DFT results

## pyrochlore Lu$_2$V$_2$O$_7$
r2SCAN results
unit cell volume (Z = 8): 975.9 Å³

## orthorhombic ScNiAl$_4$ (space group Cmcm, No. 63)
r2SCAN results
unit cell volume (24 atoms): 384.2 Å³

## 3C-SiC (space group F$\bar{4}$3m, No. 216)
LDA results
unit cell volume (Z = 4): 82.07 Å³
volume per atom: 10.26 Å³

## monoclinic Ba$_2$ZnO$_2$I$_2$ (space group C2/m, No. 12)
r2SCAN results
unit cell volume: 393.1 Å³
number of formula units Z: 2

## orthorhombic RhUS$_3$ (space group Pnma, No. 62)
r2SCAN results
unit cell volume: 373.4 Å³
number of atoms in the cell: 20

## LiAlSe2 (space group I-42d)
PBEsol results
unit cell volume: 369.0 Å³
number of formula units Z: 4
volume per atom: 23.06 Å³

## cubic Ti$_3$SiGe$_4$ (space group P$\bar{4}$3m, No. 215)
MACE-MPA-0 (machine-learned potential) results
unit cell volume (8 atoms): 209.8 Å³

## cubic Cs$_3$KI$_4$ (space group Pm$\bar{3}$m, No. 221)
r2SCAN+rVV10 results
unit cell volume: 430.9 Å³
number of formula units Z: 1

## CuSiAsS (space group R3m)
LAK results
unit cell volume (hexagonal axes, Z = 3): 238.3 Å³

## Nb4Mo3Ir2 (space group P-3m1)
r2SCAN results
unit cell volume (9 atoms): 146.6 Å³
volume per atom: 16.29 Å³

## hexagonal Al$_3$BP$_4$ (space group P6$_3$mc, No. 186)
PET-OMat-S (machine-learned potential) results
unit cell volume: 293.6 Å³
number of formula units Z: 2

## orthorhombic Zr$_3$AgHg$_2$ (space group Cmmm, No. 65)
r2SCAN results
unit cell volume (12 atoms): 249.4 Å³

## monoclinic AlMo (space group C2/m, No. 12)
PET-OMat-S (machine-learned potential) results
unit cell volume (12 atoms): 185.4 Å³
volume per atom: 15.45 Å³

## orthorhombic RbSr$_2$TaO$_5$ (space group Immm, No. 71)
HSE06 results
unit cell volume (18 atoms): 289.1 Å³

## Pb2HfNbO6 (space group Fm-3m, No. 225)
r2SCAN results
unit cell volume (Z = 4): 547.1 Å³

## orthorhombic AgTlPo (space group Pnma, No. 62)
r2SCAN+rVV10 results
unit cell volume (12 atoms): 352.0 Å³
volume per atom: 29.33 Å³